Calculated properties

We ran BLYP on C14 Ru₂Gd and found that its volume of the unit cell (Z = 4) is 227.3 Å³. We ran rev-vdW-DF2 on SbAsS₃ [#36] and found that its unit-cell volume (Z = 4) is 480.0 Å³. When BaLaV2O6 [P4/nmm] is calculated with r²SCAN+U, the unit cell volume (20 atoms) is 243.2 Å³ and the volume per atom is 12.16 Å³. We ran DFT-LDA on ScYSe₂ [#123] and found that its unit cell volume is 83.60 Å³ and its number of formula units Z is 1. We ran r2SCAN meta-GGA on YMgNO [#26] and found that its unit-cell volume (8 atoms) is 115.0 Å³. We ran HSEsol on FeMn₃Hf₂ [#166] (remark: doubtful) and found that its unit cell volume (hexagonal axes, Z = 3) is 300.1 Å³ and its volume per atom is 16.67 Å³. When Na₃As [#221] is calculated with PET-OMAD-S (machine-learned potential), the unit cell volume is 176.0 Å³ and the number of formula units Z is 1. When W₃V₅ [#65] is calculated with DFT (PBEsol), the cell volume V is 222.5 Å³ and the number of formula units Z is 2. When BiCo3F12 [Im-3m] is calculated with PBE+U, the cell volume (Z = 2) is 526.4 Å³ and the volume per atom is 16.45 Å³. When Al₃Ti₂ [#83] is calculated with LAK, the cell volume (Z = 2) is 161.7 Å³. We ran r²SCAN+rVV10 on GaMnAu₄ [#65] and found that its unit-cell volume is 197.5 Å³ and its number of atoms in the cell is 12. We ran HSE06 hybrid DFT on WNb₁₁ [#71] and found that its unit cell volume (Z = 2) is 423.3 Å³ and its volume per atom is 17.64 Å³.